formula	space group	method	remark	result
MgZn5Se4Te2	P3m1	PBEsol	-	unit cell volume 298.4 Å³; number of atoms in the cell 12
V₂AuCu	P4/mmm, tetragonal	HSE06	-	volume of the unit cell 54.99 Å³; number of atoms in the cell 4
CsCu5AuP2	P4/nmm	r²SCAN	-	cell volume V (Z = 2) 338.2 Å³; volume per atom 18.79 Å³
CaPdRhP₂	I4̄m2, tetragonal	r2SCAN+SOC	-	unit cell volume (Z = 2) 160.3 Å³
AuNiP	P4/nmm, tetragonal	PBEsol	-	unit cell volume 83.74 Å³; number of atoms in the cell 6
NaI	Fm3̄m, cubic	LDA	-	volume of the unit cell 248.9 Å³; number of atoms in the cell 8
SrLu₂O₄	Cmcm, orthorhombic	r²SCAN	-	unit cell volume (28 atoms) 394.2 Å³
W₃Mo₂	Fmmm, orthorhombic	PBEsol	-	cell volume V 311.6 Å³; number of formula units Z 4
K₂PdP₂	Cmcm, orthorhombic	r²SCAN	-	unit cell volume 491.6 Å³; number of atoms in the cell 20
Zr₄TiN₅	I4/m, tetragonal	r²SCAN	-	conventional cell volume 232.2 Å³; number of formula units Z 2
Ba3RhCu	P21/m	r²SCAN	-	volume of the unit cell 369.6 Å³; number of atoms in the cell 10
Lu₆TaO₁₂	R3̄, rhombohedral	MACE-MPA-0 (machine-learned potential)	-	unit cell volume (hexagonal axes) 733.3 Å³; number of atoms in the cell 57
Ta₃Ru₄Ge	Pmmm, orthorhombic	r²SCAN	-	unit cell volume (Z = 1) 121.7 Å³
KLuAlTaO₆	P4mm, tetragonal	PBE	-	cell volume (10 atoms) 119.6 Å³
MgCaCl₂Br₂	Cm, monoclinic	PET-OMat-S+D3(BJ) (machine-learned potential)	-	unit cell volume (Z = 2) 324.7 Å³; volume per atom 27.06 Å³
Cd₂B₂O₅	Pc, monoclinic	r2SCANh	-	unit cell volume 202.9 Å³; number of atoms in the cell 18; volume per atom 11.27 Å³
Lu₂ZnIn	P4/mmm, tetragonal	r²SCAN	-	unit cell volume (4 atoms) 90.33 Å³
fluorite-type BaF₂	-	PET-MAD-S 1.6 (machine-learned potential)	-	conventional cell volume 237.2 Å³; number of formula units Z 4
cubic K₂SnCl₆	-	PET-OMat-S (machine-learned potential)	-	volume of the unit cell 1079 Å³; number of formula units Z 4; volume per atom 29.97 Å³
CdGa₂Ge₂Te₂Br₂	P3̄m1, trigonal	r2SCAN+D4	-	volume of the conventional unit cell (18 atoms) 511.6 Å³
CaSc₂HfO₆	R3̄, rhombohedral	HSE06	-	conventional cell volume (hexagonal axes, Z = 3) 420.6 Å³
K₃Ta₂BiO₉	P3̄m1, trigonal	PBEsol	-	unit-cell volume 198.1 Å³; number of atoms in the cell 15
CsKCl2	I41/amd	r2SCAN+rVV10	-	unit cell volume 582.1 Å³; number of atoms in the cell 16
GeSiC₂	Ama2, orthorhombic	PET-OMAD-S (machine-learned potential)	doubtful: it relaxed to a cell whose proportions differ from the given one's by over 8%	unit cell volume 227.5 Å³; number of formula units Z 4